Computed values

With DFT (r2SCAN), we obtain for a phosphorus dopant on a nitrogen site (P_N) in ThCdNAs (R-3m) (1 in every 8 substituted) a substitutional energy of 2.10 eV.
With r²SCAN+rVV10, we obtain for a bismuth dopant on an antimony site (Bi_Sb) in Sr4SbTe3 (Pm-3m) (1 in every 4 substituted) a substitutional energy of 0.25 eV.
Calculations on a niobium dopant on a zirconium site (Nb_Zr) in Zr4CoAg (P4/mcc) (1 in every 16 substituted) with PET-OMat-S (machine-learned potential) yield a substitutional energy of 0.37 eV.
With DFT-PBEsol, we obtain for an iron dopant on a manganese site (Fe_Mn) in LiCu3MnSe4 (P-43m) (1 in every 4 substituted) a substitutional energy of 0.33 eV.
With hybrid DFT (HSE06), we obtain for In substituting for Ag in Mo6CoAg (Pm-3) (1 in 4) (remark: doubtful) a substitutional energy of -1.24 eV.
Calculations on a lead dopant on an indium site (Pb_In) (site 2 of 2) in In2Ga4BP7 (Cm) (1 in every 4 substituted) with WC (remark: doubtful: it includes the strain energy of another functional's geometry) yield a substitutional energy of 1.75 eV.
Calculations on N substituting for O (site 1 of 3) in YCrO4F (C2/m) (1 in 16) with DFT (r2SCAN) yield a substitutional energy of 4.63 eV.
Calculations on a bismuth dopant on an antimony site (Bi_Sb) (site 2 of 3) in In5AlSb6 (P-4m2) (1 in every 24 substituted) with PET-OMat-S (machine-learned potential) yield a substitutional energy of 0.37 eV.